First-principles data

According to PBE, Mg4STe3 (space group No. 115) has a unit cell volume of 249.2 Å³ and a number of atoms in the cell of 8.
According to r2SCAN+SOC, Ta2Nb2CN (space group No. 164) has a conventional cell volume (6 atoms) of 82.29 Å³ and a volume per atom of 13.72 Å³.